Computed values

compound & space group & system & functional & result \\
\hline
MoCoPt6 & C2/m & - & r2SCAN & states at Fermi level with spin-orbit coupling 0.73 per eV per atom \\
LaNi4Al & P-6m2 & - & r2SCAN & volume 14.7 Å³ per atom \\
Pt8SnGe & C2/m & - & BEEF-vdW & volume 17.8 Å³ per atom \\
CsSrHF2 & P4/mmm & - & HSE06 & calculated band gap 5.03 eV \\
GaBO3(10-14)/BAs(110) & - & - & r2SCAN+rVV10 with HSE06 band edges & valence offset (film less substrate) -4.23 eV; conduction offset (film less substrate) 0.32 eV \\
ZnFeGe2O6 & C2/c & - & r2SCAN+U & hole mass (along c) 4.8 m_e \\
Ca5Pd4Pt & P4/mmm & - & r2SCAN & resistivity times mean free path along worst axis 24.5 ×10⁻¹⁶ Ω m² \\
chalcopyrite CuInSe2 & I-42d & +0.8% biaxial strain in the (110) plane & PBEsol & lowest optical phonon at the zone centre (negative if imaginary) 57.48 cm⁻¹ \\